Simulation summary

| compound | symmetry | system | method | remark | result |
|---|---|---|---|---|---|
| Mg2AgAlSe4 | I-42m | +1.6% biaxial strain in the (001) plane | PET-OMAD-S (machine-learned potential) | - | atomic volume 25.3 Å³/atom |
| FeVO₃ | R3c | - | r²SCAN+U | - | G-modulus 81 GPa; tensile modulus 217 GPa |
| Bi₂OS₂ | P4/nmm | - | vdW-DF3-opt2 | - | density 7.55 g cm⁻³; formation energy with respect to competing phases -6 meV atom⁻¹ |
| TiNb₃C₄ | Cmmm | - | r2SCAN meta-GGA | - | PDOS(E_F) of titanium 3d orbitals per eV per atom of Ti 0.45; PDOS(E_F) of niobium 4d orbitals per eV per atom of Nb 0.53; PDOS(E_F) of carbon 2p orbitals per eV per atom of C 0.17 |
| Sr₃Bi₂V₃O₁₄ | P-1 | - | r2SCAN meta-GGA | - | G-modulus 27 GPa; tensile modulus 71 GPa |
| Hf₆IrSe₂ | P-62m | - | r2SCAN meta-GGA | - | PDOS(E_F) of hafnium 5d orbitals per eV per atom of Hf 0.60; PDOS(E_F) of iridium 5d orbitals per eV per atom of Ir 0.27; PDOS(E_F) of selenium 4p orbitals per eV per atom of Se 0.044 |
| GaCr₄Te₈ | F-43m | - | r²SCAN+rVV10 | - | principal component of the electric field gradient at the gallium site 0.00 ×10²¹ V/m²; principal component of the electric field gradient at the chromium site -0.47 ×10²¹ V/m²; asymmetry parameter of the electric field gradient at Cr 0.00; magnitude of C_Q(Cr) 1.69 MHz; highest-frequency Cr NQR line 0.845 MHz |
| ordered LiTa₀.₅Nb₀.₅O₃ | R3 | niobium vacancy | HSE06 hybrid DFT | further charges may be stable | transition level ε(3+/0) measured from the VBM 1.58 eV; transition level ε(3+/0) measured down from the CBM 3.57 eV; transition level ε(0/5-) measured from the VBM 2.38 eV; transition level ε(0/5-) measured down from the CBM 2.77 eV |
| AgAl | P2₁/m | (001) slab, 6.6 Å thick | r²SCAN+D3(BJ)-ATM+SOC | doubtful | vacuum work function 4.27 eV |
| FeCoP | Pnma | (100) surface, ending in Fe over Co | r2SCAN meta-GGA | - | directionally averaged tensile surface stress -1.8 N/m |
| MnFeSi | P-62m | - | r2SCAN meta-GGA | without LO-TO splitting | ω_max(Γ) 421 cm^-1 |
| SrNb₆O₁₆ | Amm2 | - | r2SCAN meta-GGA | - | E_above_hull 19 meV atom⁻¹; cohesive energy per atom 6.70 eV atom⁻¹; density 5.04 g cm⁻³ |
| K₃GdP₂S₈ | P2₁ | - | r²SCAN+rVV10 | - | Gd local moment 6.98 Bohr magnetons |
| Sr₇GeN₆ | Pbcn | antimony on the germanium site, host decomposition products as atomic reservoirs | r²SCAN with HSE06 band edges | - | formation energy ΔE_f with the Fermi level at the center of the bandgap 2.82 eV |
| In₃SBr₇ | P3m1 | - | r²SCAN+rVV10 | - | atomic volume 29.1 Å³/atom |
| VZn₅Ag₂ | I4/mmm | lattice fixed to that of VAu₅Ag₂ | PBEsol+DMFT | - | highest long-lived on-site d-electron moment in the paramagnetic (PM) phase 3.172 Bohr magnetons; maximum equal-time d-shell moment 3.504 Bohr magnetons |
| Mg₅CdS₆ | C2/m | magnesium-on-cadmium antisite, under the most favorable growth conditions for the defect | r²SCAN with HSE06 band edges | Its formation energy is below zero at every Fermi level, so either the crystal takes up this defect in bulk, or a competing phase that would limit it isn't listed | formation energy ΔE_f with the Fermi level at the center of the bandgap -0.32 eV |
| Sc₂MnPtC | P4/mmm | - | r2SCAN meta-GGA | - | magnitude of C_Q(Mn) 128 MHz; highest-frequency Mn NQR line 38.5 MHz |
| ilmenite-type calcium metaplumbate | R-3 | - | MACE-MPA-0+D3(BJ) (machine-learned potential) | - | softest optical mode frequency at q = 0 (negative if unstable) 93.88 cm^-1 |
| Sr₃In₂O₆ | I4/mmm | - | r²SCAN shifted to the HSE06 gap | - | refractive index at 589 nm (E ⊥ c) 1.99; refractive index n_c at 589 nm 1.94 |
| Ta3Fe8In | P3m1 | - | r2SCAN meta-GGA | metallic, and in good metals electrons carry most of the heat | bulk-to-shear modulus ratio 1.93; speed of longitudinal sound waves 5.14 km/s; transverse speed of sound 2.85 km/s; average elastic wave velocity v_m 3.17 km/s; θ_Debye 395 K; κ_L,min 1.1 W/m·K |
| Zr₆NO | R-3 | - | DFT (PBEsol) | - | density of electronic states g(E) within roughly 0.2 eV on either side of the Fermi level 0.658 states/eV per atom; Voigt–Reuss–Hill shear modulus 65.83 GPa; Young's modulus (Voigt–Reuss–Hill average) 171.0 GPa; single-crystal elastic constant C11 225.3 GPa; single-crystal elastic constant C12 103.3 GPa; single-crystal elastic constant C13 98.15 GPa |
| Ni₂MnSeS₂ | P6₃/mmc | - | r2SCAN meta-GGA | - | site magnetic moment (max.) 4.22 Bohr magnetons; net magnetization 0.00 T; energy of the lowest non-ferromagnetic order relative to the ferromagnetic state -46 meV per magnetic atom |
| Ca₃P₄ | Fdd2 | - | r2SCAN meta-GGA | without LO-TO splitting | ω_max(Γ) 423 cm^-1 |
| Ni₄Cu₂Si₇ | C2/m | - | r2SCAN meta-GGA | - | 44 component of the elastic stiffness tensor in Voigt notation 94.4 GPa; 55 component of the elastic stiffness tensor in Voigt notation 71.7 GPa; 66 component of the elastic stiffness tensor in Voigt notation 51.7 GPa; 15 component of the elastic stiffness tensor in Voigt notation -5.6 GPa; 25 component of the elastic stiffness tensor in Voigt notation -27.7 GPa; 35 component of the elastic stiffness tensor in Voigt notation 13.8 GPa |
| barium nickel vanadate | R-3 | - | r²SCAN+U | - | average phonon frequency of the Ba atoms 80 cm^-1; average phonon frequency of the Ni atoms 220 cm^-1; average phonon frequency of the V atoms 417 cm^-1; average phonon frequency of the O atoms 438 cm^-1 |
| Ho₄Sb₃ | I-43d | - | r²SCAN+rVV10 | - | reflectivity at 450 nm 38 %; reflectivity at 550 nm 34 %; reflectivity at 633 nm 41 %; reflectivity at 650 nm 40 % |
| aluminum oxide chloride | Pmmn | - | r²SCAN+rVV10 and r²SCAN | - | average LO phonon energy 75 meV |
| Rh₄Zn₅Ge | C2/m | - | r2SCAN meta-GGA | - | 4p orbital population per Ge atom (occupied states) 3.1; occupied Ge 4p band center relative to the Fermi level -4.66 eV |
| ordered Cd₀.₂₅Zn₀.₇₅WO₄ | P2 | - | r²SCAN+D3(BJ)-ATM | - | mean electronic dielectric constant ε_∞ 4.803; polarization-averaged long-wavelength refractive index 2.192 |
| SrZnYTaO₆ | F-43m | - | HSE06 hybrid DFT | doubtful: two programs disagree under PBEsol | effective mass of electrons 0.74 m_0 |
| Sr2MgI6 | C2/m | - | PET-MAD-S 1.6+D3(BJ) (machine-learned potential) | - | Voigt–Reuss–Hill shear modulus 5.99 GPa; Young's modulus (Voigt–Reuss–Hill average) 15.54 GPa; Poisson's ratio ν_H in the Hill approximation 0.296 |